Simulation summary

NiCa4O6 in R-3c, no. 167, p-type conduction by r²SCAN+U with spin–orbit coupling (remark: The holes are so heavy that they may hop rather than move in bands, which the calculation assumes) -> thermopower S with 1e+18 carriers/cm³ at 300 K 781 μV K⁻¹, thermopower S with 1e+19 carriers/cm³ at 300 K 583 μV K⁻¹, thermopower S with 1e+20 carriers/cm³ at 300 K 385 μV K⁻¹, thermopower S with 1e+21 carriers/cm³ at 300 K 193 μV K⁻¹
Rb5SiO5H in C2/m, no. 12, n-type conduction by HSE06 with spin–orbit coupling -> thermopower S with 1e+18 carriers/cm³ at 300 K -394 μV K⁻¹, thermopower S with 1e+19 carriers/cm³ at 300 K -204 μV K⁻¹, thermopower S with 1e+20 carriers/cm³ at 300 K -64 μV K⁻¹
Ag2TiO3 in C2/c, electrons by r²SCAN with spin–orbit coupling -> thermopower S with 1e+18 carriers/cm³ at 300 K -533 μV K⁻¹, thermopower S with 1e+19 carriers/cm³ at 300 K -337 μV K⁻¹, thermopower S with 1e+20 carriers/cm³ at 300 K -160 μV K⁻¹, thermopower S with 1e+21 carriers/cm³ at 300 K -38 μV K⁻¹
WSeS in P-3m1, no. 164, n-type conduction by HSE06 with spin–orbit coupling -> thermopower S with 1e+18 carriers/cm³ at 300 K -488 μV K⁻¹, thermopower S with 1e+19 carriers/cm³ at 300 K -291 μV K⁻¹, thermopower S with 1e+20 carriers/cm³ at 300 K -108 μV K⁻¹, thermopower S with 1e+21 carriers/cm³ at 300 K -33 μV K⁻¹
CdHg3S4 in I-42m, no. 121, n-type conduction by r²SCAN with spin–orbit coupling (remark: The undoped crystal's own electrons and holes change the coefficient by 10 μV/K or more up to 10¹⁸ per cm³ at 600 K and up to 10¹⁹ at 900 K, and the second set's often at heavier doping and lower temperature too. Those values hang on the gap, and on giving electrons and holes the same relaxation time. r2SCAN usually makes a gap too narrow. HSE06 gives these bands a gap of 0.82 eV) -> thermopower S with 1e+18 carriers/cm³ at 300 K -120 μV K⁻¹, thermopower S with 1e+19 carriers/cm³ at 300 K -46 μV K⁻¹
Al2BaAs2 in P21/c, no. 14, n-type conduction by HSE06 with spin–orbit coupling -> thermopower S with 1e+18 carriers/cm³ at 300 K -488 μV K⁻¹, thermopower S with 1e+19 carriers/cm³ at 300 K -295 μV K⁻¹, thermopower S with 1e+20 carriers/cm³ at 300 K -137 μV K⁻¹, thermopower S with 1e+21 carriers/cm³ at 300 K -44 μV K⁻¹
Hf7Ca2O16 in R-3, no. 148, n-type conduction by HSE06 with spin–orbit coupling -> thermopower S with 1e+18 carriers/cm³ at 300 K -731 μV K⁻¹, thermopower S with 1e+19 carriers/cm³ at 300 K -533 μV K⁻¹, thermopower S with 1e+20 carriers/cm³ at 300 K -334 μV K⁻¹, thermopower S with 1e+21 carriers/cm³ at 300 K -130 μV K⁻¹
YKSiS4 in P21, no. 4, n-type conduction by HSE06 with spin–orbit coupling -> thermopower S with 1e+18 carriers/cm³ at 300 K -578 μV K⁻¹, thermopower S with 1e+19 carriers/cm³ at 300 K -380 μV K⁻¹, thermopower S with 1e+20 carriers/cm³ at 300 K -185 μV K⁻¹, thermopower S with 1e+21 carriers/cm³ at 300 K -26 μV K⁻¹
LiBNH5 in Pbca, no. 61, n-type conduction by HSE06 with spin–orbit coupling -> thermopower S with 1e+18 carriers/cm³ at 300 K -425 μV K⁻¹, thermopower S with 1e+19 carriers/cm³ at 300 K -232 μV K⁻¹, thermopower S with 1e+20 carriers/cm³ at 300 K -81 μV K⁻¹
In2Sc4O9 in P-3c1, no. 165, n-type conduction by r²SCAN with spin–orbit coupling -> thermopower S with 1e+18 carriers/cm³ at 300 K -408 μV K⁻¹, thermopower S with 1e+19 carriers/cm³ at 300 K -217 μV K⁻¹, thermopower S with 1e+20 carriers/cm³ at 300 K -76 μV K⁻¹
AlNi2Zr2Sb in I-42d, no. 122, p-type conduction by r²SCAN with spin–orbit coupling (remark: The undoped crystal's own electrons and holes change the coefficient by 10 μV/K or more up to 10¹⁹ per cm³ at 600 K and up to 10²⁰ at 900 K, and the second set's often at heavier doping and lower temperature too. Those values, of which some even have their sign reversed, hang on the gap, and on giving electrons and holes the same relaxation time. HSE06 gives these bands a gap of 0.71 eV) -> thermopower S with 1e+18 carriers/cm³ at 300 K 691 μV K⁻¹, thermopower S with 1e+19 carriers/cm³ at 300 K 493 μV K⁻¹, thermopower S with 1e+20 carriers/cm³ at 300 K 301 μV K⁻¹, thermopower S with 1e+21 carriers/cm³ at 300 K 135 μV K⁻¹
SnGeS3 in P21/c, no. 14, p-type conduction by HSE06 with spin–orbit coupling -> thermopower S with 1e+18 carriers/cm³ at 300 K 461 μV K⁻¹, thermopower S with 1e+19 carriers/cm³ at 300 K 266 μV K⁻¹, thermopower S with 1e+20 carriers/cm³ at 300 K 101 μV K⁻¹, thermopower S with 1e+21 carriers/cm³ at 300 K 43 μV K⁻¹
GaInZnTe4 in I-4, no. 82, n-type conduction by r²SCAN with spin–orbit coupling -> thermopower S with 1e+18 carriers/cm³ at 300 K -452 μV K⁻¹, thermopower S with 1e+19 carriers/cm³ at 300 K -260 μV K⁻¹, thermopower S with 1e+20 carriers/cm³ at 300 K -102 μV K⁻¹, thermopower S with 1e+21 carriers/cm³ at 300 K -40 μV K⁻¹
Ti4Sr3BaO12 in I4mm, no. 107, p-type conduction by r²SCAN with spin–orbit coupling -> thermopower S with 1e+18 carriers/cm³ at 300 K 629 μV K⁻¹, thermopower S with 1e+19 carriers/cm³ at 300 K 432 μV K⁻¹, thermopower S with 1e+20 carriers/cm³ at 300 K 244 μV K⁻¹, thermopower S with 1e+21 carriers/cm³ at 300 K 110 μV K⁻¹
BaZn2P2 in I4/mmm, electrons by r²SCAN with spin–orbit coupling (remark: The undoped crystal's own electrons and holes change the coefficient by 10 μV/K or more up to 10¹⁸ per cm³ at 300 K, up to 10¹⁹ at 600 K and up to 10¹⁹ at 900 K, and the second set's often at heavier doping and lower temperature too. Those values hang on the gap, and on giving electrons and holes the same relaxation time. r2SCAN usually makes a gap too narrow. HSE06 gives these bands a gap of 0.53 eV) -> thermopower S with 1e+18 carriers/cm³ at 300 K -242 μV K⁻¹, thermopower S with 1e+19 carriers/cm³ at 300 K -177 μV K⁻¹, thermopower S with 1e+20 carriers/cm³ at 300 K -51 μV K⁻¹
HgCuAgSiSe4 in I-4, no. 82, p-type conduction by HSE06 with spin–orbit coupling -> thermopower S with 1e+18 carriers/cm³ at 300 K 518 μV K⁻¹, thermopower S with 1e+19 carriers/cm³ at 300 K 326 μV K⁻¹, thermopower S with 1e+20 carriers/cm³ at 300 K 162 μV K⁻¹, thermopower S with 1e+21 carriers/cm³ at 300 K 78 μV K⁻¹
Ba2TeSe3 in Immm, no. 71, n-type conduction by HSE06 with spin–orbit coupling -> thermopower S with 1e+18 carriers/cm³ at 300 K -3 μV K⁻¹, thermopower S with 1e+19 carriers/cm³ at 300 K -2 μV K⁻¹, thermopower S with 1e+20 carriers/cm³ at 300 K 3 μV K⁻¹
Li2B2Se5 in C2/c, no. 15, p-type conduction by r²SCAN with spin–orbit coupling -> thermopower S with 1e+18 carriers/cm³ at 300 K 504 μV K⁻¹, thermopower S with 1e+19 carriers/cm³ at 300 K 309 μV K⁻¹, thermopower S with 1e+20 carriers/cm³ at 300 K 149 μV K⁻¹, thermopower S with 1e+21 carriers/cm³ at 300 K 85 μV K⁻¹
SnCuSm in P63mc, no. 186, p-type conduction by r²SCAN with spin–orbit coupling (remark: The undoped crystal's own electrons and holes change the coefficient by 10 μV/K or more up to 10²⁰ per cm³ at 300 K, up to 10²⁰ at 600 K and up to 10²¹ at 900 K, and the second set's often at heavier doping and lower temperature too. Those values, of which some even have their sign reversed, hang on the overlap, and on giving electrons and holes the same relaxation time. r2SCAN can close a real gap. In the DFT code and without spin-orbit coupling, HSE06 gives these bands no gap) -> thermopower S with 1e+18 carriers/cm³ at 300 K -18 μV K⁻¹, thermopower S with 1e+19 carriers/cm³ at 300 K -18 μV K⁻¹, thermopower S with 1e+20 carriers/cm³ at 300 K -17 μV K⁻¹, thermopower S with 1e+21 carriers/cm³ at 300 K 3 μV K⁻¹
FeMg2BaH8 in P-3m1, no. 164, n-type conduction by HSE06 with spin–orbit coupling -> thermopower S with 1e+18 carriers/cm³ at 300 K -562 μV K⁻¹, thermopower S with 1e+19 carriers/cm³ at 300 K -365 μV K⁻¹, thermopower S with 1e+20 carriers/cm³ at 300 K -178 μV K⁻¹, thermopower S with 1e+21 carriers/cm³ at 300 K -52 μV K⁻¹
Zn3CdSe4 in P-4m2, no. 115, n-type conduction by r²SCAN with spin–orbit coupling -> thermopower S with 1e+18 carriers/cm³ at 300 K -227 μV K⁻¹, thermopower S with 1e+19 carriers/cm³ at 300 K -78 μV K⁻¹, thermopower S with 1e+20 carriers/cm³ at 300 K -22 μV K⁻¹
PtSrO3 in Cmcm, no. 63, p-type conduction by r²SCAN with spin–orbit coupling (remark: The undoped crystal's own electrons and holes change the coefficient by 10 μV/K or more up to 10¹⁸ per cm³ at 900 K, and the second set's often at heavier doping and lower temperature too. Those values hang on the gap, and on giving electrons and holes the same relaxation time. r2SCAN usually makes a gap too narrow. HSE06 gives these bands a gap of 2.86 eV) -> thermopower S with 1e+18 carriers/cm³ at 300 K 762 μV K⁻¹, thermopower S with 1e+19 carriers/cm³ at 300 K 564 μV K⁻¹, thermopower S with 1e+20 carriers/cm³ at 300 K 366 μV K⁻¹, thermopower S with 1e+21 carriers/cm³ at 300 K 175 μV K⁻¹
cadmium thiogallate (Ga2CdS4), p-type conduction by HSE06 with spin–orbit coupling -> thermopower S with 1e+18 carriers/cm³ at 300 K 652 μV K⁻¹, thermopower S with 1e+19 carriers/cm³ at 300 K 454 μV K⁻¹, thermopower S with 1e+20 carriers/cm³ at 300 K 263 μV K⁻¹, thermopower S with 1e+21 carriers/cm³ at 300 K 106 μV K⁻¹
RhAsSe in P213, no. 198, p-type conduction by r²SCAN with spin–orbit coupling (remark: The undoped crystal's own electrons and holes change the coefficient by 10 μV/K or more up to 10¹⁸ per cm³ at 900 K, and the second set's often at heavier doping and lower temperature too. Those values hang on the gap, and on giving electrons and holes the same relaxation time. r2SCAN usually makes a gap too narrow. HSE06 gives these bands a gap of 1.47 eV) -> thermopower S with 1e+18 carriers/cm³ at 300 K 589 μV K⁻¹, thermopower S with 1e+19 carriers/cm³ at 300 K 392 μV K⁻¹, thermopower S with 1e+20 carriers/cm³ at 300 K 204 μV K⁻¹, thermopower S with 1e+21 carriers/cm³ at 300 K 61 μV K⁻¹
Y2MgZrO6 in P21/c, electrons by HSE06 with spin–orbit coupling -> thermopower S with 1e+18 carriers/cm³ at 300 K -531 μV K⁻¹, thermopower S with 1e+19 carriers/cm³ at 300 K -334 μV K⁻¹, thermopower S with 1e+20 carriers/cm³ at 300 K -154 μV K⁻¹, thermopower S with 1e+21 carriers/cm³ at 300 K -43 μV K⁻¹
Ga4CdAs4Se in R3m, no. 160, n-type conduction by r²SCAN with spin–orbit coupling -> thermopower S with 1e+18 carriers/cm³ at 300 K -136 μV K⁻¹, thermopower S with 1e+19 carriers/cm³ at 300 K -42 μV K⁻¹
Sr6CuC2N7 in P21/c, no. 14, p-type conduction by r²SCAN with spin–orbit coupling (remark: The undoped crystal's own electrons and holes change the coefficient by 10 μV/K or more up to 10¹⁸ per cm³ at 900 K, and the second set's often at heavier doping and lower temperature too. Those values hang on the gap, and on giving electrons and holes the same relaxation time. r2SCAN usually makes a gap too narrow. HSE06 gives these bands a gap of 2.31 eV; The holes are so heavy that they may hop rather than move in bands, which the calculation assumes) -> thermopower S with 1e+18 carriers/cm³ at 300 K 771 μV K⁻¹, thermopower S with 1e+19 carriers/cm³ at 300 K 572 μV K⁻¹, thermopower S with 1e+20 carriers/cm³ at 300 K 373 μV K⁻¹, thermopower S with 1e+21 carriers/cm³ at 300 K 170 μV K⁻¹
CsB3O5 in P212121, no. 19, n-type conduction by r²SCAN with spin–orbit coupling -> thermopower S with 1e+18 carriers/cm³ at 300 K -416 μV K⁻¹, thermopower S with 1e+19 carriers/cm³ at 300 K -224 μV K⁻¹, thermopower S with 1e+20 carriers/cm³ at 300 K -75 μV K⁻¹
Ba2BN2F in Pnma, no. 62, p-type conduction by r²SCAN with spin–orbit coupling -> thermopower S with 1e+18 carriers/cm³ at 300 K 611 μV K⁻¹, thermopower S with 1e+19 carriers/cm³ at 300 K 414 μV K⁻¹, thermopower S with 1e+20 carriers/cm³ at 300 K 225 μV K⁻¹, thermopower S with 1e+21 carriers/cm³ at 300 K 93 μV K⁻¹
Cd3MgTe4 in I-42m, no. 121, p-type conduction by HSE06 with spin–orbit coupling -> thermopower S with 1e+18 carriers/cm³ at 300 K 485 μV K⁻¹, thermopower S with 1e+19 carriers/cm³ at 300 K 290 μV K⁻¹, thermopower S with 1e+20 carriers/cm³ at 300 K 119 μV K⁻¹, thermopower S with 1e+21 carriers/cm³ at 300 K 34 μV K⁻¹
Ba3ZrTi2O9 in P-3m1, holes by HSE06 with spin–orbit coupling -> thermopower S with 1e+18 carriers/cm³ at 300 K 736 μV K⁻¹, thermopower S with 1e+19 carriers/cm³ at 300 K 538 μV K⁻¹, thermopower S with 1e+20 carriers/cm³ at 300 K 342 μV K⁻¹, thermopower S with 1e+21 carriers/cm³ at 300 K 159 μV K⁻¹
Na2AuAs in Cmcm, electrons by HSE06 with spin–orbit coupling -> thermopower S with 1e+18 carriers/cm³ at 300 K -390 μV K⁻¹, thermopower S with 1e+19 carriers/cm³ at 300 K -202 μV K⁻¹, thermopower S with 1e+20 carriers/cm³ at 300 K -66 μV K⁻¹